Simulation summary

GFN1-xTB (tight binding) run on Th2S3-type Ti2O3 finished: cell volume = 177.2 Å³, number of formula units Z = 4, volume per atom = 8.859 Å³
TM run on CaFe2Al3 (space group P4/mmm) finished: cell volume V = 93.85 Å³, number of atoms in the cell = 6
DFT (r2SCAN) run on TiTaC (space group P21/m, monoclinic) finished: volume of the unit cell (6 atoms) = 80.84 Å³, volume per atom = 13.47 Å³
r2SCAN+rVV10 run on CaBi (space group C2/m) finished: cell volume V (8 atoms) = 252.2 Å³
DFT (r2SCAN) run on SrMoFe (space group Cmcm, orthorhombic) finished: unit-cell volume = 2046 Å³, number of atoms in the cell = 72
r2SCAN+rVV10 run on orpiment (As2S3) finished: unit cell volume = 472.4 Å³, number of formula units Z = 4
DFT-PBE run on L21 MnFe2P finished: volume of the unit cell = 170.7 Å³, number of atoms in the cell = 16
r2SCAN+U run on Ca(VO)2(PO4)2·4H2O (space group P1, triclinic) finished: unit cell volume (Z = 1) = 253.0 Å³
r2SCAN+rVV10 run on Sc3Hf2TaPt6 (space group Cmmm, orthorhombic) finished: unit cell volume (Z = 2) = 421.7 Å³
DFT (r2SCAN) run on Mg6Ti8N7 (space group R-3m) finished: cell volume (hexagonal axes, Z = 3) = 831.0 Å³, volume per atom = 13.19 Å³
r2SCAN+U+rVV10 run on Co2Sb2O5 (space group P21/c, monoclinic) finished: volume of the unit cell (72 atoms) = 952.6 Å³
r2SCAN+rVV10 run on Sb10S3 (space group R-3m, rhombohedral) finished: unit-cell volume (hexagonal axes) = 1101 Å³, number of atoms in the cell = 39
DFT-PBEsol run on In2GaScTe6 (space group P-6m2) finished: unit-cell volume (Z = 1) = 322.5 Å³
DFT-PBEsol run on ZnSc2SnO6 (space group R3) finished: volume of the conventional unit cell (hexagonal axes) = 347.3 Å³, number of formula units Z = 3, volume per atom = 11.58 Å³
r2SCAN+SOC run on Sc9Bi3C2N (space group P-3m1, trigonal) finished: unit cell volume = 279.4 Å³, number of atoms in the cell = 15, volume per atom = 18.63 Å³
DFT-PBEsol run on Zn3SeTeS (space group Cc) finished: unit cell volume = 550.3 Å³, number of atoms in the cell = 24